Calculations on orthorhombic Cd4BeO5 in #36 with r2SCAN yield a unit-cell volume of 2014 Å³ and a number of formula units Z of 16. With rev-vdW-DF2, we obtain for tetragonal TlF in P4/nmm a unit cell volume of 92.76 Å³ and a number of formula units Z of 2. With r2SCAN, we obtain for hexagonal La3Mg2Pd3 in #193 a unit cell volume (16 atoms) of 389.6 Å³. With r2SCAN, we obtain for tetragonal Na2ZnGeS4 in #82 a cell volume (Z = 2) of 363.8 Å³. With r²SCAN+rVV10, we obtain for C10H13ClN3O3P in P-1 a cell volume (62 atoms) of 616.3 Å³. Calculations on rhombohedral Al2AsSb in #160 with PBE yield a conventional cell volume (hexagonal axes, 12 atoms) of 321.0 Å³. With PBEsol, we obtain for hexagonal LaYRu6Sn4 in #191 a unit cell volume (Z = 1) of 231.7 Å³ and a volume per atom of 19.31 Å³. Calculations on quaternary Heusler MnFeCoSi with r2SCAN yield a unit cell volume (Z = 4) of 172.2 Å³.